Computed values

r2SCAN run on diruthenium phosphide (Ru₂P) (Pnma, #62) finished: cell volume V (Z = 4) = 157.7 Å³